Computed values

EAM (force field) run on Al₂Cu₃AgNi₂ (space group R3m) finished: elastic constant C11 = 167.5 GPa, elastic constant C12 = 88.61 GPa, elastic constant C13 = 67.46 GPa, elastic constant C33 = 174.8 GPa, elastic constant C44 = 17.33 GPa
HSE06 run on Cd₄KSb₃ (space group P4/mmm) finished: elastic constant C11 = 57.77 GPa, elastic constant C12 = 7.97 GPa, elastic constant C13 = 12.08 GPa, elastic constant C33 = 32.02 GPa, elastic constant C44 = -0.54 GPa
PET-OMat-S (machine-learned potential) run on InCuNi₂ (space group Fm3̄m) (remark: doubtful: the cell is unstable against strain in DFT) finished: elastic constant C11 = 121.9 GPa, elastic constant C12 = 151.7 GPa, elastic constant C44 = 79.08 GPa
r²SCAN+U run on chromite (FeCr₂O₄) (remark: in the listed cell's axes, as a mean over any domains of the calculated I4_1/amd structure) finished: elastic constant C11 = 259 GPa, elastic constant C12 = 161 GPa, elastic constant C13 = 161 GPa, elastic constant C33 = 259 GPa, elastic constant C44 = 93.8 GPa, elastic constant C66 = 93.8 GPa [lab value: C11 322.5 GPa (chromite, single crystal, 298 K), C12 143.7 GPa (chromite, single crystal, 298 K), C44 117 GPa (chromite, spinel, single crystal, 298 K)]
PET-OMAD-S (machine-learned potential) run on In2AuAg (space group Fm-3m) (remark: doubtful: the cell is unstable against strain in DFT) finished: elastic constant C11 = 66.47 GPa, elastic constant C12 = 78.06 GPa, elastic constant C44 = -3.56 GPa
BEEF-vdW run on hcp yttrium (space group P6₃/mmc) finished: elastic constant C11 = 73.1 GPa, elastic constant C13 = 22.3 GPa [lab value: C11 77.1 GPa (hcp, single crystal, 350 K), C13 20 GPa (hexagonal, single crystal, 298 K)]
PET-MAD-S 1.6 (machine-learned potential) run on Pb2SnSiAs4 (space group I-4) finished: elastic constant C11 = 86.44 GPa, elastic constant C12 = 54.40 GPa, elastic constant C13 = 33.80 GPa, elastic constant C33 = 28.10 GPa, elastic constant C44 = 13.41 GPa
MACE-MPA-0 (machine-learned potential) run on HfBi₂PbO₆ (space group R3) (remark: doubtful: the cell is unstable against strain in DFT) finished: elastic constant C11 = 106.7 GPa, elastic constant C12 = 104.7 GPa, elastic constant C13 = 41.83 GPa, elastic constant C33 = 69.34 GPa, elastic constant C44 = 17.40 GPa
MACE-MPA-0 (machine-learned potential) run on Ni₄CaSb₂ (space group R3̄m) finished: elastic constant C11 = 156.6 GPa, elastic constant C12 = 65.01 GPa, elastic constant C13 = 43.97 GPa, elastic constant C33 = 87.75 GPa, elastic constant C44 = 16.67 GPa